PdPtBr6 (R-3)
functional: r²SCAN
cell volume (hexagonal axes): 615.7 Å³
number of formula units Z: 3

NbAl (Fd-3m)
functional: AM05
cell volume (Z = 8): 263.1 Å³
volume per atom: 16.45 Å³